DFT results

crystal	space group	case	experiment	theory	remark	result
orthorhombic LaY3Se6	Fdd2	-	-	DFT (r2SCAN)	-	formation energy -2.2 eV per atom
monoclinic CaMgTi2O6	C2/c	-	-	DFT (r2SCAN)	-	field gradient Vzz (Ca) 2.71 ×10²¹ V/m²; field gradient's asymmetry (Ca) 0.85; quadrupole coupling size (Ca) 2.68 MHz; highest NQR line (Ca) 0.529 MHz; field gradient Vzz (Mg) -0.62 ×10²¹ V/m²; field gradient's asymmetry (Mg) 0.16
rhombohedral TbBiNi2O6	R3	-	-	hybrid DFT (HSE06)	4f moments left out	sizes of the largest moments within atomic spheres (Ni) 1.69 μB
tetragonal MnFe2CoNi2	P4/mmm	(1 1 0) surface plane, 3.4 Å film	-	DFT (PBEsol)	-	mean distance to the nearest neighbour 2.397 Å; distance between the film's outermost nuclei 2.075 Å; shortest distance between two atoms 2.341 Å
cubic Fe4Co4GaAl4Si3	P-43m	-	-	DFT (r2SCAN)	-	density 6.93 g/cm³; energy above competing phases 38 meV/atom; cohesive energy 4.66 eV/atom; states at Fermi level 0.13 per eV per atom
hexagonal LiBeSb	P6_3mc	-	-	DFT (r2SCAN)	-	powder d 68.4 pm/V; largest d with pump and harmonic polarised alike 136 pm/V; Miller ratio 0.055 pm/V
film of Na (110) on Ti-terminated Ti2AlN (0001)	-	-	-	r²SCAN+rVV10	-	work of separation 1.41 J/m²; work of adhesion (at most twice the metal's surface energy) 0.526 J/m²; contact angle 0 degrees; spacing 2.85 Å
pyrostilpnite (Ag3SbS3)	-	-	-	DFT (r2SCAN)	-	isochoric specific heat at 298 K 0.304 J/(g K)
rhombohedral AgGaTe2	R3m	-	AgGaTe2 (chalcopyrite, I-42d): density 6.05 g/cm³ (X-ray)	HSE06+D3	-	density 6.83 g/cm³; energy above competing phases 177 meV/atom
monoclinic Ba2Zn3Ga	Cm	-	-	DFT (r2SCAN)	-	bulk modulus 30 GPa
diamond (110) with a Rh2P overlayer	-	-	-	r²SCAN with HSE06 band edges	this method failed its lab check	electron barrier 4.30 eV; hole barrier 0.99 eV
orthorhombic Zn2(SeO3)F2	Pnma	-	-	DFT (r2SCAN)	-	mean phonon frequency (Zn) 177 cm-1; mean phonon frequency (Se) 265 cm-1; mean phonon frequency (O) 446 cm-1; mean phonon frequency (F) 275 cm-1